First-principles data

Crystal	Space group	Functional	Result
B3FrH12Sr	No. 18	DFT-r2SCAN	c-axis electron effective mass 0.47 m₀; m_e*[100] 0.89 m₀; electron effective mass m_e* along the b direction 1.4 m₀
Br8OPu2	No. 71	r2SCAN+rVV10	m_e*[100] 4.1 m₀
CuH4NSe4W	No. 1	r2SCAN+rVV10	m_e* (23° from a*) 1.7 m₀; m_e* at 15° from the ab-plane normal 2.2 m₀; conduction-band effective mass at 18° to the b direction 2.8 m₀
BrClCsIn	No. 160	r2SCAN+rVV10	m_e* (∥ ab) 0.42 m₀; c-axis electron effective mass 0.46 m₀
BaHLi2P	No. 63	DFT-r2SCAN	m_e*[100] 0.31 m₀; electron effective mass m_e* along the b direction 0.60 m₀; c-axis electron effective mass 0.73 m₀
Dion–Jacobson Nb2O7PrRb	No. 74	DFT-r2SCAN	m_e*[100] 0.38 m₀; c-axis electron effective mass 0.46 m₀
Br5In4K	No. 87	r2SCAN+rVV10	m_e* (∥ ab) 0.43 m₀; c-axis electron effective mass 0.33 m₀
RbIBrF	R3m	r2SCAN+rVV10	m_e* (∥ ab) 1.3 m₀; c-axis electron effective mass 0.37 m₀
K3O6Pm2Sm	No. 12	DFT-r2SCAN	m_e* at 7° from the ab-plane normal 0.69 m₀; m_e* perpendicular to that axis 0.70 m₀
NaGa2Br3	I4/mmm	r2SCAN+rVV10	m_e* (∥ ab) 0.29 m₀; c-axis electron effective mass 0.57 m₀
Cs2HgRb2Sb2	No. 166	r2SCAN+rVV10	m_e* (∥ ab) 0.30 m₀; c-axis electron effective mass 0.29 m₀
Pm2S6Tl2U	No. 12	r2SCAN+rVV10	effective electron mass at 11° to the a direction 4.4 m₀; electron effective mass m_e* along the b direction 5.3 m₀; m_e* at 11° from the ab-plane normal 10 m₀
Ba2O11Te2V2	No. 11	DFT-r2SCAN	electron effective mass m_e* along the b direction 8.2 m₀; m_e*[100] 14 m₀
AsNbO4	No. 52	DFT-r2SCAN	m_e*[100] 1.2 m₀; c-axis electron effective mass 1.3 m₀; electron effective mass m_e* along the b direction 1.6 m₀
Cs3KCr2O8	P-3m1	DFT-r2SCAN	m_e* (∥ ab) 7.1 m₀; c-axis electron effective mass 4.3 m₀
Cr4NiO8Zn	No. 8	r2SCAN+U	effective electron mass at 2° to the a direction 7.7 m₀; electron effective mass m_e* along the b direction 16 m₀